Calculated properties

Task: estimate the PET-OMAD-S (machine-learned potential) result for Sc₃In₂AlN₆ [No. 156].
Answer: elastic modulus C44 114.2 GPa, Poisson's ratio (Voigt–Reuss–Hill average) 0.228, longitudinal sound velocity vl (polycrystalline) 7.806 km s⁻¹, polycrystalline transverse sound velocity 4.631 km s⁻¹ and Debye temperature from elastic wave velocities 683.7 K

Task: estimate the DFT-PBE result for InGa2Sb3 [I-4m2].
Answer: elastic modulus C44 31.10 GPa, Poisson's ratio (Voigt–Reuss–Hill average) 0.258, Vickers hardness (empirical model) 3.731 GPa, longitudinal sound velocity vl (polycrystalline) 3.755 km s⁻¹, polycrystalline transverse sound velocity 2.145 km s⁻¹ and Debye temperature from elastic wave velocities 223.7 K